Computed values

[r2SCAN] tetragonal HgTh2 (I4/mcm, #140): ΔEf = -0.2 eV per atom